Computed values

## RbTl₃Cr₂V₂Cl₁₀F₂ in P1
DFT-r2SCAN results
cell volume V (Z = 1): 493.2 Å³

## Cr₂GeO₅ in P1̄
r2SCAN+U results
unit cell volume (Z = 4): 337.6 Å³